Simulation summary

crystal  space group  theory  result
tetragonal TiPtAuLi  I-4m2, #119  PET-MAD-S 1.6 (machine-learned potential)  unit cell volume (8 atoms) 121.7 Å³; volume per atom 15.21 Å³
Au2AgGa  I-4  GGA-PBEsol  unit cell volume 545.3 Å³; number of atoms in the cell 32
hexagonal CsMgCl3  P6_3/mmc, #194  r²SCAN  unit cell volume 285.5 Å³; number of formula units Z 2
orthorhombic PdCuNiSn  Pmm2, #25  GGA-PBEsol  unit cell volume 112.3 Å³; number of atoms in the cell 8; volume per atom 14.04 Å³
YCuIn3  I4mm  r2SCAN+SOC  unit cell volume (Z = 2) 225.8 Å³
orthorhombic Sr2AlO3  Immm, #71  r²SCAN  unit cell volume 174.1 Å³; number of formula units Z 2; volume per atom 14.51 Å³
monoclinic Ag6Si  C2/m, #12  r²SCAN  unit cell volume (14 atoms) 237.3 Å³; volume per atom 16.95 Å³
LaSc2Fe  P4/mmm  r²SCAN  unit cell volume (4 atoms) 94.56 Å³; volume per atom 23.64 Å³